At the RPA@r2SCAN level, Pt (P6₃/mmc, No. 194) shows an energy relative to fcc of 54.02 meV atom⁻¹.